Task: estimate the r²SCAN+rVV10 result for Au3Bi2Sb in Cmcm.
Answer: E_above_hull 19 meV/atom, cohesion energy 3.22 eV/atom, density of states at the Fermi level 0.43 per eV per atom, Sommerfeld parameter γ from the bare DOS at EF 6.06 mJ/(mol K²), D_calc 12.76 g/cm3 and DFT+SOC formation energy 0.022 eV/atom

Task: estimate the PBEsol+DMFT result for Sc3Rh2Ag in P4/mmm, tetragonal.
Answer: Sommerfeld constant 6.834 mJ/(mol K²)

Q: What does r2SCAN give for CaAu4Ga2Al in R-3m?
A: The E_above_hull is 85 meV/atom, the cohesion energy is 3.57 eV/atom, the density of states at the Fermi level is 0.29 per eV per atom, the Sommerfeld parameter γ from the bare DOS at EF is 5.36 mJ/(mol K²), the D_calc is 10.76 g/cm3 and the DFT+SOC formation energy is -0.448 eV/atom.

Q: What does r²SCAN+U give for SrMoSbO6 in P-31c, trigonal?
A: The vibrational entropy at 50 K is 17.1 J/(mol K), the vibrational entropy at 100 K is 54.0 J/(mol K), the vibrational entropy at 200 K is 126.0 J/(mol K), the vibrational entropy at 298 K is 187.2 J/(mol K), the vibrational entropy at 600 K is 321.3 J/(mol K) and the vibrational entropy at 1000 K is 430.2 J/(mol K).

Q: What does r²SCAN+rVV10 give for CaIrBi2 in P4/nmm, tetragonal?
A: The E_above_hull is 92 meV/atom, the cohesion energy is 4.13 eV/atom, the density of states at the Fermi level is 0.46 per eV per atom, the Sommerfeld parameter γ from the bare DOS at EF is 4.36 mJ/(mol K²), the D_calc is 10.9 g/cm3 and the DFT+SOC formation energy is -0.357 eV/atom.

Q: What does r2SCAN give for AgCuPS4 in I-4?
A: The E_above_hull is 23 meV/atom, the cohesion energy is 3.40 eV/atom, the density of states at the Fermi level is 0.66 per eV per atom, the Sommerfeld parameter γ from the bare DOS at EF is 10.85 mJ/(mol K²) and the D_calc is 3.63 g/cm3.

Task: estimate the r2SCAN result for Pd5Al in which Fe and Sn respectively replace 6 of 20 Pd and 1 of 4 Al atoms (remark: it fails the test of stability).
Answer: relative volume of formation -2.49 %, enthalpy of formation -0.342 eV/atom and signed distance to the convex hull of competing phases (negative if stable) 0.11 eV/atom

Q: What does r2SCAN give for Cu5Sn4 alloyed with Pt at 7 of 15 Cu positions?
A: The relative volume of formation is -7.04 %, the enthalpy of formation is -0.3574 eV/atom and the signed distance to the convex hull of competing phases (negative if stable) is 0.0343 eV/atom.

Q: What does r2SCAN give for Mg2RhGa8 in P4/mmm, tetragonal?
A: The E_above_hull is 83 meV/atom, the cohesion energy is 3.05 eV/atom, the density of states at the Fermi level is 0.35 per eV per atom, the Sommerfeld parameter γ from the bare DOS at EF is 9.0 mJ/(mol K²) and the D_calc is 6.18 g/cm3.

Task: estimate the a learned potential, harmonic, on a structure that the potential relaxed and DFT didn't result for HfZnSi2 in P4/nmm, tetragonal.
Answer: edge ratio ν_high/ν_low of the lowest-lying vibrational band gap predicted by an ML potential (1 for a gapless spectrum) 1.02, zero-point energy from a machine-learned potential 39.4 meV/atom and vibrational contribution to the entropy at T = 298 K (ML potential) 112.8 J/(mol K)

Q: What does PBEsol give for In4C2SSe in I-4, tetragonal?
A: The lowest zone-centre optic mode frequency (negative when imaginary) is 64.87 cm-1, the isotropically averaged linear thermal expansion coefficient (TEC) at 300 K is 5.417 10⁻⁶/K, the mean Gruneisen parameter ⟨γ⟩ (300 K) is 0.795, the Cp at 300 K is 171.52 J/(mol K) and the entropy (298.15 K) is 241.68 J/(mol K).

Task: estimate the PBEsol+DMFT result for YRh3B2 in P6/mmm, hexagonal.
Answer: Sommerfeld constant 5.700 mJ/(mol K²)

Task: estimate the r²SCAN+U result for perovskite DyVO3.
Answer: vibrational entropy at 50 K 6.0 J/(mol K), vibrational entropy at 100 K 22.0 J/(mol K), vibrational entropy at 200 K 60.5 J/(mol K), vibrational entropy at 298 K 94.5 J/(mol K), vibrational entropy at 600 K 170.0 J/(mol K) and vibrational entropy at 1000 K 231.0 J/(mol K)

Q: What does r2SCAN give for primitive tetragonal YRh4B4?
A: The molar heat capacity at constant volume at 50 K is 38.7 J/(mol K), the molar heat capacity at constant volume at 100 K is 92.7 J/(mol K), the molar heat capacity at constant volume at 200 K is 155.7 J/(mol K), the molar heat capacity at constant volume at 298 K is 185.4 J/(mol K), the molar heat capacity at constant volume at 600 K is 212.4 J/(mol K) and the molar heat capacity at constant volume at 1000 K is 219.6 J/(mol K).

Task: estimate the r2SCAN result for ZrWAl in Imma.
Answer: E_above_hull 83 meV/atom, cohesion energy 6.04 eV/atom, density of states at the Fermi level 0.75 per eV per atom, Sommerfeld parameter γ from the bare DOS at EF 5.31 mJ/(mol K²), D_calc 9.31 g/cm3 and DFT+SOC formation energy -0.283 eV/atom

Q: What does PBEsol+DMFT give for RhN2 (rhodium pernitride) in Pnnm, orthorhombic?
A: The Sommerfeld constant is 5.433 mJ/(mol K²).

Task: estimate the r²SCAN+U result for CaMnP4O12 in C2/c, monoclinic.
Answer: molar heat capacity at constant volume at 50 K 50 J/(mol K), molar heat capacity at constant volume at 100 K 121 J/(mol K), molar heat capacity at constant volume at 200 K 223 J/(mol K), molar heat capacity at constant volume at 298 K 286 J/(mol K), molar heat capacity at constant volume at 600 K 382 J/(mol K) and molar heat capacity at constant volume at 1000 K 421 J/(mol K)

Q: What does PBEsol+DMFT give for V2ZrS4Te2 in P-3m1, trigonal (on the lattice of Hf2ZrS4Te2)?
A: The Sommerfeld constant is 116.01 mJ/(mol K²).

Task: estimate the r2SCAN result for Ba2Zn3Ga4Ge in P-4m2, tetragonal.
Answer: E_above_hull 63 meV/atom, cohesion energy 2.77 eV/atom, density of states at the Fermi level 0.34 per eV per atom, Sommerfeld parameter γ from the bare DOS at EF 8.0 mJ/(mol K²) and D_calc 6.21 g/cm3

Q: What does PBEsol+DMFT give for Ta2Cr in P4/nmm, tetragonal?
A: The Sommerfeld constant is 7.986 mJ/(mol K²).

Task: estimate the PBEsol+DMFT at 600 K with a fixed double counting result for Mn2NiSi3 in P2_12_12_1, orthorhombic (double counting: fixed, bands: pbesol, kelvin: 600).
Answer: proportion of states on the magnetic ions at the poorer edge of the DMFT band gap, defined as 0 if the gap is absent or set by a broad band 0.00 % and electronic heat capacity coefficient by DMFT 24 mJ/(mol K²)

Task: estimate the r2SCAN result for Ti4InPN2 in P-6m2, hexagonal.
Answer: E_above_hull 60 meV/atom, cohesion energy 5.66 eV/atom, density of states at the Fermi level 0.41 per eV per atom, Sommerfeld parameter γ from the bare DOS at EF 7.68 mJ/(mol K²) and D_calc 5.72 g/cm3

Task: estimate the r²SCAN+U result for Sr8Fe2Ru2O13 in C2/m, monoclinic.
Answer: vibrational entropy at 50 K 40 J/(mol K), vibrational entropy at 100 K 165 J/(mol K), vibrational entropy at 200 K 418 J/(mol K), vibrational entropy at 298 K 615 J/(mol K), vibrational entropy at 600 K 1010 J/(mol K) and vibrational entropy at 1000 K 1320 J/(mol K)

Q: What does r2SCAN give for Ba4GaBi in C2/c?
A: The E_above_hull is 41 meV/atom, the cohesion energy is 2.85 eV/atom, the density of states at the Fermi level is 0.40 per eV per atom, the Sommerfeld parameter γ from the bare DOS at EF is 5.64 mJ/(mol K²), the D_calc is 4.92 g/cm3 and the DFT+SOC formation energy is -0.628 eV/atom.

Q: What does r2SCAN give for MnFe5Ni6 in Cmmm, orthorhombic?
A: The E_above_hull is 30 meV/atom, the cohesion energy is 4.65 eV/atom, the density of states at the Fermi level is 0.68 per eV per atom, the Sommerfeld parameter γ from the bare DOS at EF is 19.1 mJ/(mol K²) and the D_calc is 8.36 g/cm3.

Task: estimate the r2SCAN result for Cu2AuZn in P4/mmm, tetragonal.
Answer: E_above_hull 0.0 meV/atom, cohesion energy 3.29 eV/atom, density of states at the Fermi level 0.28 per eV per atom, Sommerfeld parameter γ from the bare DOS at EF 2.68 mJ/(mol K²), D_calc 11.95 g/cm3 and DFT+SOC formation energy -0.135 eV/atom

Q: What does r²SCAN+rVV10 give for BaAg2SiTe2Se2 in C2, monoclinic?
A: The molar heat capacity at constant volume at 50 K is 105.6 J/(mol K), the molar heat capacity at constant volume at 100 K is 151.2 J/(mol K), the molar heat capacity at constant volume at 200 K is 180.8 J/(mol K), the molar heat capacity at constant volume at 298 K is 189.6 J/(mol K), the molar heat capacity at constant volume at 600 K is 196.8 J/(mol K) and the molar heat capacity at constant volume at 1000 K is 198.4 J/(mol K).

Q: What does r2SCAN give for Ba2RhAg in P21/m?
A: The E_above_hull is 23 meV/atom, the cohesion energy is 3.32 eV/atom, the density of states at the Fermi level is 0.19 per eV per atom, the Sommerfeld parameter γ from the bare DOS at EF is 1.84 mJ/(mol K²) and the D_calc is 6.40 g/cm3.

Q: What does PBEsol+DMFT give for MoPAs in Cmc21?
A: The Sommerfeld constant is 1.410 mJ/(mol K²).

Q: What does r²SCAN+rVV10 give for AgMnIn2Te4 in Fmm2, orthorhombic?
A: The E_above_hull is 91 meV/atom, the cohesion energy is 3.07 eV/atom, the density of states at the Fermi level is 0.24 per eV per atom, the Sommerfeld parameter γ from the bare DOS at EF is 4.48 mJ/(mol K²), the D_calc is 5.59 g/cm3 and the DFT+SOC formation energy is -0.316 eV/atom.

Task: estimate the a learned potential, harmonic, on a structure that the potential relaxed and DFT didn't result for Ti3O3N2 in Cmcm.
Answer: edge ratio ν_high/ν_low of the lowest-lying vibrational band gap predicted by an ML potential (1 for a gapless spectrum) 1, zero-point energy from a machine-learned potential 77.6 meV/atom and vibrational contribution to the entropy at T = 298 K (ML potential) 121.6 J/(mol K)

Q: What does r2SCAN give for VRh in Cmmm, orthorhombic?
A: The molar heat capacity at constant volume at 50 K is 8.6 J/(mol K), the molar heat capacity at constant volume at 100 K is 27.4 J/(mol K), the molar heat capacity at constant volume at 200 K is 42.2 J/(mol K), the molar heat capacity at constant volume at 298 K is 46.2 J/(mol K), the molar heat capacity at constant volume at 600 K is 49.0 J/(mol K) and the molar heat capacity at constant volume at 1000 K is 49.6 J/(mol K).